First-principles data

Q: What does r2SCAN give for InZn$_4$Pt$_6$Na (No. 139)?
A: The mass per unit volume is 14.46 g/cm3, the cohesive energy is 4.19 eV/atom and the density of states at the Fermi level is 0.223 per eV per atom.

Q: What does r2SCAN give for ZrAg$_2$Cs$_2$Te$_4$ (No. 21)?
A: The mass per unit volume is 5.31 g/cm3, the E$_{hull}$ (compound itself excluded from the hull) is -50 meV/atom and the cohesive energy is 3.39 eV/atom.